Calculated properties

| formula | symmetry | system | method | atomic volume [Å^3/atom] |
|---|---|---|---|---|
| Sc4Te3Se | Cmmm, no. 65 | ordered, space group Imma, 42% unlike pairs | PBEsol | 23.3 |